DFT results

## C7H19Cl2IrOP2 (space group Pc)
r²SCAN+rVV10 results
ΔE_hull: 44 meV atom⁻¹
cohesive energy (E_coh): 4.08 eV per atom
mass per unit volume: 2.12 g/cm3
ΔHf (incl. SOC): -0.375 eV per atom

## Ag2GeHgS2Te2 (space group C2), point defect N_S, at the defect's most favorable μ limit
r²SCAN+rVV10 with HSE06 band edges results
E_form at the VBM (q = 0): 3.21 eV
E_form at the VBM (q = -1): 3.34 eV